First-principles data

PBEsol predicts that Co3NiCu2 (space group P4mm) (remark: another spin order may be lower) has a net magnetic moment of 5.34 μB per formula unit.
r2SCAN predicts that Zr3As (space group I-4) has a net moment of 0.00 μB per formula unit.
r2SCAN predicts that Y2Be2O5 (space group Pc) has a net moment of 0.00 μB per formula unit.
PBEsol predicts that GdSb2O4Cl (space group P4/mmm) (remark: other calculations of this phase find no net moment) has a net moment per formula unit of 7.00 μB.
r2SCAN+U predicts that Gd2W2O9 (space group P21/c) (remark: the magnetic order is undecided) has a net magnetic moment of 0.00 μB/formula unit.
r2SCAN gives YCrGe3 (space group P63/mmc) a net moment of 0.00 μB/formula unit.
r2SCAN+D4 gives VMoO5(OH) (space group P-1) a magnetic moment per formula unit of 0.00 μB.
r2SCAN+rVV10 gives Nd3MnBi5 (space group P63/mcm) (remark: 4f moments left out) a total magnetic moment of 3.9 μB per formula unit.
r2SCAN gives Ca5Pt3 (space group P63/mcm) a total magnetic moment per formula unit of 0.00 μB.
r2SCAN+rVV10 gives Rb6As2Te7 (space group P-1) a total magnetic moment of 0.00 μB per formula unit.
r2SCAN+U predicts that KBaWMoO6 (space group F-43m) has a magnetic moment per formula unit of 0.00 μB.
r2SCAN predicts that W2Be2C3 (space group R-3m) has a magnetic moment of 0.00 μB per formula unit.
r2SCAN gives Mn12Ge5 (space group R32) (remark: the magnetic order is undecided) a magnetic moment of 14.02 μB/formula unit.
r2SCAN gives Na3PO4 (space group P-43n) a total magnetic moment of 0.00 μB per formula unit.
PBEsol gives CrPt12Sn3 (space group P4/mmm) a net magnetic moment of 2.88 μB/formula unit.
r2SCAN gives GdVO2(SeO3)2 (space group P21/m) a net moment per formula unit of 7.00 μB.
r2SCAN gives In3O4 (space group P1) a net magnetic moment per formula unit of 0.00 μB.
r2SCAN+rVV10 predicts that CoSCl (space group Pmmn) has a magnetic moment of 0.00 μB/formula unit.
r2SCAN gives Ni4GeTe7 (space group P3m1) a total magnetic moment of 0.00 μB/formula unit.
PBEsol predicts that Ca2Pt2Si (space group C2/c) has a net magnetic moment per formula unit of 0.00 μB.
HSE06+D3 predicts that AgSi2As3 (space group Cc) has a magnetic moment per formula unit of 0.00 μB.
r2SCAN+rVV10 gives Pb3Mg2Se5 (space group R-3m) a total spin moment per formula unit of 0.00 μB.
r2SCAN+rVV10 predicts that NdYSbTe3 (space group Pm) (remark: 4f moments left out) has a net magnetic moment of 0.00 μB per formula unit.
r2SCAN gives SrBe2(PO4)2 (space group P-3) a net magnetic moment of 0.00 μB/formula unit.